Calculated properties

[r2SCAN+rVV10] Tl₂Cu₂PuTe₄ (space group C2/m): cell volume = 521.6 Å³, number of formula units Z = 2
[r2SCAN] NiZr₂S₄ (space group Pm): cell volume (7 atoms) = 135.9 Å³
[MS1] GaAl₂N₂Sb (space group I4̄m2): cell volume = 191.4 Å³, number of atoms in the cell = 12
[r2SCAN] Ba₂Pb₂HfZr₃O₁₂ (space group P4̄m2): cell volume = 291.2 Å³, number of atoms in the cell = 20
[PBEsol] Ti₂Ir (space group I4/mmm): cell volume = 89.26 Å³, number of atoms in the cell = 6
[SevenNet-0 (machine-learned potential)] hexagonal close-packed Y: cell volume (2 atoms) = 65.09 Å³
[PBE] YF3 (space group Pm-3m): cell volume = 84.00 Å³, number of formula units Z = 1
[rigid-ion Morse (force field)] ilmenite-type ZnGeO3 (space group R-3): cell volume (hexagonal axes, Z = 6) = 291.8 Å³
[PET-OMat-S (machine-learned potential)] Cr₂AgCu (space group P4/mmm): cell volume (4 atoms) = 52.46 Å³
[r2SCAN+U] Sr₂CuO₃ (space group Immm): cell volume (Z = 2) = 174.0 Å³
[PBEsol] wurtzite ZnSe (space group P6₃mc): cell volume (Z = 2) = 89.29 Å³
[r2SCAN] Au₂PdAg (space group Fm3̄m): cell volume (Z = 4) = 270.6 Å³
[PET-OMat-S (machine-learned potential)] RbGeI3 (space group P21/m): cell volume (10 atoms) = 461.3 Å³
[PET-OMat-S (machine-learned potential)] CaLaAgSe₃ (space group P2₁/m): cell volume (12 atoms) = 318.5 Å³
[HSE06] HfPS (space group C2/m): cell volume = 207.7 Å³, number of atoms in the cell = 12, volume per atom = 17.31 Å³
[MACE-MPA-0 (machine-learned potential)] Mg₂Cu₂SiGeO₈ (space group Imm2): cell volume = 287.0 Å³, number of atoms in the cell = 28